Simulation summary

When In2PSb (R3m, No. 160) is calculated with PBEsol, the unit cell volume (hexagonal axes) is 358.0 Å³, the number of formula units Z is 3 and the volume per atom is 29.83 Å³.